Na2LiCu3N2 (space group C2/m) by PBEsol, harmonic → ω_upper/ω_lower for the first phonon band gap (PBEsol, 1 if none) 1.13, E_ZPE from PBEsol phonons 51.5 meV atom⁻¹, vibrational contribution to the entropy at T = 298 K from DFT-PBEsol 218.4 J/(mol K)
Tl2DyCuSe3 (space group R3m), element: Cu by PBEsol, harmonic → ω_upper/ω_lower for the first phonon band gap (PBEsol, 1 if none) 1, E_ZPE from PBEsol phonons 18.4 meV atom⁻¹, vibrational contribution to the entropy at T = 298 K from DFT-PBEsol 336.7 J/(mol K), harmonic Cv(298 K) from PBEsol 170.1 J/(mol K), Cu-projected mean phonon frequency from PBEsol 123 1/cm, single-axis r.m.s. vibration amplitude of copper at 298 K calculated with the PBEsol functional 0.136 angstrom
PbSbO2I (space group I4mm) by PBEsol, harmonic → ω_upper/ω_lower for the first phonon band gap (PBEsol, 1 if none) 1, E_ZPE from PBEsol phonons 34.3 meV atom⁻¹, vibrational contribution to the entropy at T = 298 K from DFT-PBEsol 180.0 J/(mol K)
BaGa2Te4 (space group I422), element: Ba by PBEsol, harmonic → ω_upper/ω_lower for the first phonon band gap (PBEsol, 1 if none) 1.25, E_ZPE from PBEsol phonons 20.1 meV atom⁻¹, vibrational contribution to the entropy at T = 298 K from DFT-PBEsol 321.3 J/(mol K), harmonic Cv(298 K) from PBEsol 169.4 J/(mol K), Ba-projected mean phonon frequency from PBEsol 76 1/cm
hexagonal Y2O2S (space group P-3m1) by PBEsol, harmonic → ω_upper/ω_lower for the first phonon band gap (PBEsol, 1 if none) 1, E_ZPE from PBEsol phonons 53.3 meV atom⁻¹, vibrational contribution to the entropy at T = 298 K from DFT-PBEsol 110.0 J/(mol K), harmonic Cv(298 K) from PBEsol 104.5 J/(mol K)
ZnThN2 (space group R-3m) by PBEsol, harmonic → ω_upper/ω_lower for the first phonon band gap (PBEsol, 1 if none) 1.12, E_ZPE from PBEsol phonons 55.3 meV atom⁻¹, vibrational contribution to the entropy at T = 298 K from DFT-PBEsol 105.2 J/(mol K), harmonic Cv(298 K) from PBEsol 81.2 J/(mol K)
Ba2SrTeO6 (space group R-3) by PBEsol, harmonic → ω_upper/ω_lower for the first phonon band gap (PBEsol, 1 if none) 1.03, E_ZPE from PBEsol phonons 53.3 meV atom⁻¹, vibrational contribution to the entropy at T = 298 K from DFT-PBEsol 268 J/(mol K)
LuAcS3 (space group Cmcm) by PBEsol, harmonic → ω_upper/ω_lower for the first phonon band gap (PBEsol, 1 if none) 1.05, E_ZPE from PBEsol phonons 31.8 meV atom⁻¹, vibrational contribution to the entropy at T = 298 K from DFT-PBEsol 171.5 J/(mol K), harmonic Cv(298 K) from PBEsol 116.5 J/(mol K)
PaN (space group Fm-3m) by PBEsol, harmonic → ω_upper/ω_lower for the first phonon band gap (PBEsol, 1 if none) 1.94, E_ZPE from PBEsol phonons 50.4 meV atom⁻¹, vibrational contribution to the entropy at T = 298 K from DFT-PBEsol 49.8 J/(mol K), harmonic Cv(298 K) from PBEsol 42.2 J/(mol K)
K4TeSe2 (space group R-3m), element: K by PBEsol, harmonic → ω_upper/ω_lower for the first phonon band gap (PBEsol, 1 if none) 1, E_ZPE from PBEsol phonons 18.4 meV atom⁻¹, vibrational contribution to the entropy at T = 298 K from DFT-PBEsol 319.2 J/(mol K), harmonic Cv(298 K) from PBEsol 170.8 J/(mol K), K-projected mean phonon frequency from PBEsol 107 1/cm, single-axis r.m.s. vibration amplitude of potassium at 298 K calculated with the PBEsol functional 0.166 angstrom
B2 HfOs by PBEsol, harmonic → ω_upper/ω_lower for the first phonon band gap (PBEsol, 1 if none) 1, E_ZPE from PBEsol phonons 27.0 meV atom⁻¹, vibrational contribution to the entropy at T = 298 K from DFT-PBEsol 70.4 J/(mol K)
Ta2VCAs (space group Cmcm) by PBEsol, harmonic → ω_upper/ω_lower for the first phonon band gap (PBEsol, 1 if none) 1.95, E_ZPE from PBEsol phonons 50.7 meV atom⁻¹, vibrational contribution to the entropy at T = 298 K from DFT-PBEsol 133.0 J/(mol K), harmonic Cv(298 K) from PBEsol 104.5 J/(mol K)